Formula; Space group; Theory; Result
rhombohedral Ca2CuRh3; R-3m; GGA-PBEsol; "conventional cell volume (hexagonal axes) 306.9 Å³; number of formula units Z 3"
rhombohedral Al8P7N; R3m; DFT-LDA; conventional cell volume (hexagonal axes, 48 atoms) 897.8 Å³
cubic BaPt; Fm-3m; GGA-PBE; "conventional cell volume 265.6 Å³; number of atoms in the cell 8; volume per atom 33.20 Å³"
hexagonal indium; P6_3/mmc; GGA-PBEsol; "conventional cell volume 102.6 Å³; number of atoms in the cell 4"
NaCoTi3O8; Cm; PBE+U; "conventional cell volume 295.4 Å³; number of atoms in the cell 26; volume per atom 11.36 Å³"
trigonal Ag3CuSn4; P-3m1; r²SCAN; conventional cell volume (Z = 1) 175.6 Å³
Si2GeO6; C2; GGA-PBE; "conventional cell volume (18 atoms) 246.4 Å³; volume per atom 13.69 Å³"
orthorhombic MoCoGe; Pnma; PET-OMat-S (machine-learned potential); conventional cell volume (12 atoms) 161.6 Å³
CoF3; I4/mcm; r2SCAN+U; "conventional cell volume 221.0 Å³; number of formula units Z 4; volume per atom 13.81 Å³"
tetragonal Sc5RuAl4; P4/mmm; r²SCAN; "conventional cell volume 186.3 Å³; number of atoms in the cell 10; volume per atom 18.63 Å³"
trigonal indium tellurate; P321; r2SCAN+rVV10; conventional cell volume (27 atoms) 331.0 Å³
trigonal ordered HgS0.5Te0.5; P3m1; GGA-PBEsol; "conventional cell volume 119.9 Å³; number of atoms in the cell 4"
LiAg3Te2; P21/c; r²SCAN; "conventional cell volume (Z = 4) 548.2 Å³; volume per atom 22.84 Å³"
tetragonal Na3TaSe4; I-42m; HISS; conventional cell volume (16 atoms) 517.1 Å³
orthorhombic HfNb3CN2; Imm2; GGA-PBEsol; "conventional cell volume 171.6 Å³; number of atoms in the cell 14"
WAlN2; P3m1; GGA-PBEsol; "conventional cell volume 44.13 Å³; number of atoms in the cell 4"
orthorhombic AuAl; Cmmm; r²SCAN; "conventional cell volume 67.50 Å³; number of formula units Z 2"
monoclinic sulfuric acid; P2_1/c; r2SCAN+rVV10; "conventional cell volume 275.2 Å³; number of atoms in the cell 28; volume per atom 9.830 Å³"
trigonal HgHfNSb; P3m1; PET-MAD-S 1.6 (machine-learned potential); "conventional cell volume 98.79 Å³; number of atoms in the cell 4"
chalcopyrite silver indium telluride; -; r2SCAN+rVV10; "conventional cell volume 536.3 Å³; number of atoms in the cell 16; volume per atom 33.52 Å³"
Sc6NiCu; I4/mmm; r²SCAN; "conventional cell volume 333.1 Å³; number of formula units Z 2"
MgSiO3; C2/m; GGA-PBEsol; conventional cell volume (Z = 4) 200.5 Å³
CaTiF6; Fm-3m; TM; "conventional cell volume 565.6 Å³; number of formula units Z 4; volume per atom 17.68 Å³"
orthorhombic TiIr; Cmmm; TPSS; "conventional cell volume (8 atoms) 118.6 Å³; volume per atom 14.82 Å³"